Simulation summary

cubic TlIrLi2 (space group F-43m, #216) was studied in r2SCAN meta-GGA, where its highest zone-centre vibrational wavenumber excluding the longitudinal-optical (LO) shift equals 361 cm^-1, its min. optical phonon freq. equals 124 cm^-1 and its RMS phonon frequency equals 233 cm^-1.
Within r2SCAN meta-GGA, CsKHfCl6 (space group P63mc) is found to have a highest zone-centre vibrational wavenumber excluding the longitudinal-optical (LO) shift of 332 cm^-1, a phonon frequency ω of the strongest Raman-active mode with 120 < ω < 400 cm⁻¹ of 332 cm^-1, a dS/dΩ of the strongest Raman line within 120–400 cm⁻¹ of 95.8 10⁻⁹ per cm and steradian, a total Raman scattering efficiency in the 120–400 cm⁻¹ range (excluding LO modes) of 282.7 10⁻⁹ per cm and steradian and a Raman area ratio A_peak/A_total (strongest peak within 120–400 cm⁻¹ over full spectrum) of 32 %.
rhombohedral AlLaH6 (space group R-3m, #166) was studied in r2SCAN meta-GGA, where its highest zone-centre vibrational wavenumber excluding the longitudinal-optical (LO) shift equals 1686 cm^-1 and its min. optical phonon freq. equals -144 cm^-1.
BaAuTl3 (space group I4mm) was studied in r2SCAN meta-GGA, where its highest zone-centre vibrational wavenumber excluding the longitudinal-optical (LO) shift equals 114 cm^-1, its min. optical phonon freq. equals 21 cm^-1 and its in-phase vibration frequency of Ba and its periodic replicas equals 59 cm^-1.
Within r2SCAN+rVV10, tetragonal AuBaLi5 (space group P4/mmm, #123) is found to have a highest zone-centre vibrational wavenumber excluding the longitudinal-optical (LO) shift of 392 cm^-1, a min. optical phonon freq. of 17 cm^-1 and an in-phase vibration frequency of Ba and its periodic replicas of 39 cm^-1.
Within r2SCAN meta-GGA, tetragonal AgSrLi7 (space group P4/mmm, #123) is found to have a highest zone-centre vibrational wavenumber excluding the longitudinal-optical (LO) shift of 360 cm^-1, a min. optical phonon freq. of 28 cm^-1 and an in-phase vibration frequency of Sr and its periodic replicas of 73 cm^-1.
monoclinic RbSbCl3F (space group P2_1/m, #11) was studied in r2SCAN meta-GGA, where its highest zone-centre vibrational wavenumber excluding the longitudinal-optical (LO) shift equals 559 cm^-1, its phonon frequency ω of the strongest Raman-active mode with 120 < ω < 400 cm⁻¹ equals 274 cm^-1, its dS/dΩ of the strongest Raman line within 120–400 cm⁻¹ equals 1723.5 10⁻⁹ per cm and steradian, its total Raman scattering efficiency in the 120–400 cm⁻¹ range (excluding LO modes) equals 2381.2 10⁻⁹ per cm and steradian and its Raman area ratio A_peak/A_total (strongest peak within 120–400 cm⁻¹ over full spectrum) equals 61 %.
α-palladium dichloride was studied in r2SCAN+rVV10, where its highest zone-centre vibrational wavenumber excluding the longitudinal-optical (LO) shift equals 334 cm^-1, its Raman shift of the most intense peak equals 309 cm^-1, its differential Raman cross-section per unit volume of the most intense peak above 50 cm⁻¹ equals 4359.9 10⁻⁹ per cm and steradian, its combined scattering efficiency of all Raman peaks above 50 cm⁻¹ (longitudinal optical phonons omitted) equals 8011.2 10⁻⁹ per cm and steradian and its integrated intensity of the dominant Raman line normalised to the sum over all lines above 50 cm⁻¹ (LO lines excluded) equals 54 %.
rhombohedral KTaP2O8 (space group R-3, #148) was studied in r2SCAN meta-GGA, where its highest zone-centre vibrational wavenumber excluding the longitudinal-optical (LO) shift equals 1295 cm^-1, its phonon frequency ω of the strongest Raman-active mode with 120 < ω < 400 cm⁻¹ equals 374 cm^-1, its dS/dΩ of the strongest Raman line within 120–400 cm⁻¹ equals 122.9 10⁻⁹ per cm and steradian, its total Raman scattering efficiency in the 120–400 cm⁻¹ range (excluding LO modes) equals 161.5 10⁻⁹ per cm and steradian and its Raman area ratio A_peak/A_total (strongest peak within 120–400 cm⁻¹ over full spectrum) equals 31 %.
Within r2SCAN meta-GGA, trigonal Rb3C2N2Br (space group P-3m1, #164) is found to have a highest zone-centre vibrational wavenumber excluding the longitudinal-optical (LO) shift of 2142 cm^-1, a phonon frequency ω of the strongest Raman-active mode with 120 < ω < 400 cm⁻¹ of 129 cm^-1, a dS/dΩ of the strongest Raman line within 120–400 cm⁻¹ of 5.4 10⁻⁹ per cm and steradian, a total Raman scattering efficiency in the 120–400 cm⁻¹ range (excluding LO modes) of 5.5 10⁻⁹ per cm and steradian and a Raman area ratio A_peak/A_total (strongest peak within 120–400 cm⁻¹ over full spectrum) of 3 %.
Within r2SCAN meta-GGA, cubic ReK3H6 (space group Fm-3m, #225) is found to have a highest zone-centre vibrational wavenumber excluding the longitudinal-optical (LO) shift of 1917 cm^-1 and a min. optical phonon freq. of -18 cm^-1.
Within r2SCAN meta-GGA, orthorhombic ScCaB4C2 (space group Immm, #71) is found to have a highest zone-centre vibrational wavenumber excluding the longitudinal-optical (LO) shift of 1415 cm^-1, a min. optical phonon freq. of 99 cm^-1 and an RMS phonon frequency of 604 cm^-1.
rhombohedral CdTiB2O6 (space group R-3, #148) was studied in r2SCAN meta-GGA, where its highest zone-centre vibrational wavenumber excluding the longitudinal-optical (LO) shift equals 1220 cm^-1, its phonon frequency ω of the strongest Raman-active mode with 120 < ω < 400 cm⁻¹ equals 384 cm^-1, its dS/dΩ of the strongest Raman line within 120–400 cm⁻¹ equals 235.7 10⁻⁹ per cm and steradian, its total Raman scattering efficiency in the 120–400 cm⁻¹ range (excluding LO modes) equals 336.7 10⁻⁹ per cm and steradian and its Raman area ratio A_peak/A_total (strongest peak within 120–400 cm⁻¹ over full spectrum) equals 27 %.
tetragonal GaMnRaN4 (space group I-4, #82) was studied in r2SCAN meta-GGA, where its highest zone-centre vibrational wavenumber excluding the longitudinal-optical (LO) shift equals 994 cm^-1, its position of the strongest IR band equals 801 cm^-1, its relative contribution of the strongest band to the total infrared intensity equals 59 %, its IIR of the most intense line equals 8388 km/mol per formula unit and its volume-normalized sum of all IR mode intensities equals 117.99 km/mol per Å³.
Within r2SCAN meta-GGA, tetragonal Ba2OI2 (space group P4_2/m, #84) is found to have a highest zone-centre vibrational wavenumber excluding the longitudinal-optical (LO) shift of 392 cm^-1, a phonon frequency ω of the strongest Raman-active mode with 120 < ω < 400 cm⁻¹ of 246 cm^-1, a dS/dΩ of the strongest Raman line within 120–400 cm⁻¹ of 242.6 10⁻⁹ per cm and steradian, a total Raman scattering efficiency in the 120–400 cm⁻¹ range (excluding LO modes) of 315.2 10⁻⁹ per cm and steradian and a Raman area ratio A_peak/A_total (strongest peak within 120–400 cm⁻¹ over full spectrum) of 57 %.
half-Heusler MgLiSb was studied in r2SCAN meta-GGA, where its highest zone-centre vibrational wavenumber excluding the longitudinal-optical (LO) shift equals 279 cm^-1, its position of the strongest IR band equals 219 cm^-1, its relative contribution of the strongest band to the total infrared intensity equals 86 %, its IIR of the most intense line equals 858 km/mol per formula unit and its volume-normalized sum of all IR mode intensities equals 13.73 km/mol per Å³.